{"compound": "amorphous Sb₃₉Te₆₁", "method": "r²SCAN+rVV10", "remark": "a learned potential made the glass; this method failed its lab check; its conductivities tend to be low", "Allen-Feldman thermal conductivity at 300 K [W m⁻¹ K⁻¹]": 0.161, "thermal diffusivity (300 K) [mm²/s]": 0.141}
{"compound": "amorphous Si₅₀N₁₇H₃₃ (1.855 g/cc)", "method": "r²SCAN+rVV10", "remark": "a learned potential made the glass; this method failed its lab check; its conductivities tend to be low", "Allen-Feldman thermal conductivity at 300 K [W m⁻¹ K⁻¹]": 0.467, "thermal diffusivity (300 K) [mm²/s]": 0.291}
{"compound": "amorphous Si₀.₈Ca₀.₂O₀.₆₈₆N₀.₇₄₃", "method": "r²SCAN+rVV10", "remark": "a learned potential made the glass; this method failed its lab check; its conductivities tend to be low", "Allen-Feldman thermal conductivity at 300 K [W m⁻¹ K⁻¹]": 1.02, "thermal diffusivity (300 K) [mm²/s]": 0.508}
{"compound": "amorphous Si75Ca25 oxide", "method": "r²SCAN+rVV10", "remark": "a learned potential made the glass; this method failed its lab check; its conductivities tend to be low", "Allen-Feldman thermal conductivity at 300 K [W m⁻¹ K⁻¹]": 0.836, "thermal diffusivity (300 K) [mm²/s]": 0.447}
{"compound": "amorphous In₁₇Sb₁₂Te₆₃Se₈", "method": "r²SCAN+rVV10", "remark": "a learned potential made the glass; this method failed its lab check; its conductivities tend to be low", "Allen-Feldman thermal conductivity at 300 K [W m⁻¹ K⁻¹]": 0.145, "thermal diffusivity (300 K) [mm²/s]": 0.125}
{"compound": "amorphous SiO₀.₁₃₈N₁.₂₄₁", "method": "r²SCAN+rVV10", "remark": "a learned potential made the glass; this method failed its lab check; its conductivities tend to be low", "Allen-Feldman thermal conductivity at 300 K [W m⁻¹ K⁻¹]": 1.46, "thermal diffusivity (300 K) [mm²/s]": 0.709}
{"compound": "amorphous 56SiO₂·44GeO₂", "method": "r²SCAN+rVV10", "remark": "a learned potential made the glass; the cells have voids; this method failed its lab check; its conductivities tend to be low", "Allen-Feldman thermal conductivity at 300 K [W m⁻¹ K⁻¹]": 0.696, "thermal diffusivity (300 K) [mm²/s]": 0.406}
{"compound": "amorphous Si₈₈H₁₂ (2.258 g/cc)", "method": "r²SCAN+rVV10", "remark": "a learned potential made the glass; this method failed its lab check; its conductivities tend to be low", "Allen-Feldman thermal conductivity at 300 K [W m⁻¹ K⁻¹]": 0.684, "thermal diffusivity (300 K) [mm²/s]": 0.400}